DFT results

## Ba2CoO4 (Pnma)
r²SCAN+U results
E above hull: 0.0 meV atom⁻¹
crystallographic density D_x: 5.61 g cm⁻³

## C17H16ClNO2 (P-1)
r²SCAN+rVV10 results
E above hull: 229 meV atom⁻¹
atomization energy per atom: 5.00 eV atom⁻¹
crystallographic density D_x: 1.41 g cm⁻³

## Cl4GaNa (P2_12_12_1)
r²SCAN+rVV10 results
E above hull: 0.0 meV atom⁻¹
atomization energy per atom: 3.26 eV atom⁻¹
crystallographic density D_x: 2.61 g cm⁻³

## CuF6Fe (Fm-3m)
r²SCAN+U results
E above hull: 21 meV atom⁻¹
crystallographic density D_x: 3.57 g cm⁻³

## Bi4H2OSr8 (I4/mmm)
r²SCAN+rVV10 results
E above hull: 3 meV atom⁻¹
atomization energy per atom: 3.56 eV atom⁻¹
crystallographic density D_x: 5.84 g cm⁻³
formation enthalpy with spin-orbit coupling: -1.327 eV atom⁻¹

## MgSe4Y2 (I-42d)
DFT-r2SCAN results
E above hull: 47 meV atom⁻¹
atomization energy per atom: 4.81 eV atom⁻¹
crystallographic density D_x: 4.45 g cm⁻³

## Cs5SbO4F2 (Amm2)
r²SCAN+rVV10 results
E above hull: 30 meV atom⁻¹
atomization energy per atom: 3.78 eV atom⁻¹
crystallographic density D_x: 4.75 g cm⁻³
formation enthalpy with spin-orbit coupling: -2.120 eV atom⁻¹

## Br8Na2V3 (R-3m)
r²SCAN+U+rVV10 results
E above hull: 31 meV atom⁻¹
crystallographic density D_x: 3.97 g cm⁻³

## Cl8RuS3 (P-1)
r²SCAN+rVV10 results
E above hull: 0.0 meV atom⁻¹
atomization energy per atom: 2.71 eV atom⁻¹
crystallographic density D_x: 2.73 g cm⁻³

## LaMnN2 (Pmmn)
DFT-r2SCAN results
E above hull: 0.0 meV atom⁻¹
atomization energy per atom: 5.33 eV atom⁻¹
crystallographic density D_x: 6.86 g cm⁻³

## AmH6IrNa (F-43m)
DFT-r2SCAN results
E above hull: 0.0 meV atom⁻¹
atomization energy per atom: 3.30 eV atom⁻¹
crystallographic density D_x: 7.76 g cm⁻³
formation enthalpy with spin-orbit coupling: -0.561 eV atom⁻¹

## CeCsS2 (P6_3/mmc)
r²SCAN+rVV10 results
E above hull: 0.0 meV atom⁻¹
atomization energy per atom: 4.95 eV atom⁻¹
crystallographic density D_x: 4.46 g cm⁻³

## inverse weberite MnFeF5·2H2O
r²SCAN+U results
E above hull: 0.0 meV atom⁻¹
crystallographic density D_x: 2.92 g cm⁻³

## triclinic Na4P4O12·4H2O
DFT-r2SCAN results
E above hull: 31 meV atom⁻¹
atomization energy per atom: 4.45 eV atom⁻¹
crystallographic density D_x: 2.18 g cm⁻³
measured: NaH2PO4 (P21/c): density = 2.36 g/cm³

## Nb2PdRuSn2 (I-42d)
DFT-r2SCAN results
E above hull: 2 meV atom⁻¹
atomization energy per atom: 5.34 eV atom⁻¹
crystallographic density D_x: 8.80 g cm⁻³
formation enthalpy with spin-orbit coupling: -0.374 eV atom⁻¹

## AsBr5Fr2 (I4mm)
r²SCAN+rVV10 results
E above hull: 43 meV atom⁻¹
crystallographic density D_x: 4.81 g cm⁻³
formation enthalpy with spin-orbit coupling: -1.268 eV atom⁻¹

## Fe5O7 (Cm)
r²SCAN+U results
E above hull: 126 meV atom⁻¹
crystallographic density D_x: 5.54 g cm⁻³

## Cl2EuN2Sr3 (Cm)
DFT-r2SCAN results
E above hull: 9 meV atom⁻¹
atomization energy per atom: 4.17 eV atom⁻¹
crystallographic density D_x: 4.73 g cm⁻³

## H4Na2Pd (I4/mmm)
DFT-r2SCAN results
E above hull: 0.0 meV atom⁻¹
atomization energy per atom: 2.54 eV atom⁻¹
crystallographic density D_x: 2.87 g cm⁻³

## Br5RbV (Imm2)
r²SCAN+U+rVV10 results
E above hull: 156 meV atom⁻¹
crystallographic density D_x: 3.20 g cm⁻³

## Ca2CdCl6 (C2/m)
r²SCAN+rVV10 results
E above hull: 31 meV atom⁻¹
atomization energy per atom: 3.83 eV atom⁻¹
crystallographic density D_x: 2.81 g cm⁻³

## AlCs3F6 (R-3)
DFT-r2SCAN results
E above hull: 8 meV atom⁻¹
atomization energy per atom: 4.50 eV atom⁻¹
crystallographic density D_x: 4.51 g cm⁻³

## BaSn(OH)6 (P21/c)
DFT-r2SCAN results
E above hull: 0.0 meV atom⁻¹
atomization energy per atom: 4.18 eV atom⁻¹
crystallographic density D_x: 4.10 g cm⁻³
formation enthalpy with spin-orbit coupling: -1.580 eV atom⁻¹

## glaserite-type MoO4Tl2
DFT-r2SCAN results
E above hull: 9 meV atom⁻¹
atomization energy per atom: 4.69 eV atom⁻¹
crystallographic density D_x: 6.83 g cm⁻³
formation enthalpy with spin-orbit coupling: -1.614 eV atom⁻¹